- ZrSe2S [P2_1/m]: r2SCAN+rVV10 cell volume (Z = 2) 181.9 Å³, volume per atom 22.74 Å³
- SeF [P1]: r2SCAN+rVV10 unit cell volume (Z = 4) 173.9 Å³
- Ga2Rh5Ge [Pbam]: r2SCAN unit cell volume 220.5 Å³, number of atoms in the cell 16, volume per atom 13.78 Å³
- VHf6Sb2 [P-62m]: MACE-MPA-0 (machine-learned potential) unit cell volume (Z = 1) 190.5 Å³
- AlBP2 [P3m1]: PET-OMAD-S (machine-learned potential) unit cell volume 62.90 Å³, number of atoms in the cell 4
- NiHfSi2 [Pmma]: SevenNet-l3i5 (machine-learned potential) volume of the conventional unit cell 119.0 Å³, number of formula units Z 2, volume per atom 14.88 Å³
- ZnCu2Sr [R-3m]: r2SCAN unit cell volume (hexagonal axes) 247.2 Å³, number of formula units Z 3
- B2 NiAl [Pm-3m]: PBEsol volume of the unit cell (2 atoms) 23.44 Å³
- W4NaO8 [I4/m]: r2SCAN cell volume (26 atoms) 290.9 Å³, volume per atom 11.19 Å³
- Hg3Sb2O6 [P-31m]: r2SCAN+rVV10 unit cell volume 246.6 Å³, number of atoms in the cell 11
- Al5NPAs3 [R3m]: PET-MAD-S 1.6 (machine-learned potential) unit cell volume (hexagonal axes, 30 atoms) 591.9 Å³
- WSbO5 [P2_1]: r2SCAN+rVV10 unit cell volume (56 atoms) 697.8 Å³
- Mo2PtCuS6 [C2]: r2SCAN+rVV10 volume of the conventional unit cell 2378 Å³, number of formula units Z 12
- Ni3BiS3 [C2]: r2SCAN volume of the conventional unit cell (28 atoms) 490.3 Å³
- FeGa3 [P42/mnm]: r2SCAN cell volume V 248.5 Å³, number of formula units Z 4
- Na2ClI [R-3m]: PBEsol cell volume V (hexagonal axes) 334.9 Å³, number of atoms in the cell 12
- BiO2 [Fm-3m]: PET-MAD-S 1.6 (machine-learned potential) unit cell volume 162.9 Å³, number of atoms in the cell 12
- MnRu2 [P-3m1]: TM (remark: not the ground state) unit cell volume (Z = 1) 39.92 Å³, volume per atom 13.31 Å³
- CsLi2Cl3 [Immm]: r2SCAN unit cell volume (12 atoms) 291.9 Å³, volume per atom 24.32 Å³
- SnSi3O8 [R3m]: rigid-ion Morse (force field) unit cell volume (hexagonal axes) 706.8 Å³, number of atoms in the cell 36, volume per atom 19.63 Å³
- BaCaAuSb [F-43m]: r2SCAN volume of the unit cell (16 atoms) 496.4 Å³
- Ni3CoBaO8 [R-3m]: HSE06 unit cell volume (hexagonal axes, 39 atoms) 509.9 Å³
- Ca3CTe [Pm-3m]: LDA conventional cell volume 116.8 Å³, number of atoms in the cell 5
- ScInGaN3 [C2/c]: PET-OMat-S (machine-learned potential) unit cell volume 276.9 Å³, number of formula units Z 4
- Ta2ZnC [P63/mmc]: r2SCAN unit cell volume (Z = 2) 113.8 Å³, volume per atom 14.23 Å³
- Al7P4As3 [R3]: vdW-DF2 cell volume (hexagonal axes) 960.9 Å³, number of atoms in the cell 42
- Ga3InAs4 [P3m1]: PBEsol unit cell volume 192.3 Å³, number of atoms in the cell 8
- half-Heusler MnNiSb [F-43m]: AM05 unit cell volume 196.4 Å³, number of atoms in the cell 12
- Ni2HfGa [Fm-3m]: r2SCAN volume of the unit cell (Z = 4) 217.8 Å³
- GeSb2Se2Te2 [R3m]: rev-vdW-DF2 unit cell volume (hexagonal axes) 598.1 Å³, number of formula units Z 3, volume per atom 28.48 Å³
- TiMnRb2Br6 [Pmma]: r2SCAN+U+rVV10 unit cell volume (Z = 2) 613.0 Å³, volume per atom 30.65 Å³
- MgHgTe2 [P-4m2]: PET-OMAD-S (machine-learned potential) unit cell volume 135.8 Å³, number of formula units Z 1